First-principles data

Formula & Symmetry & Theory & Magnetic anisotropy energy (MAE) [meV per magnetic atom] \\
\hline
Co1 Ni2 Se4 & Cm & r²SCAN with spin–orbit coupling & 0.19 \\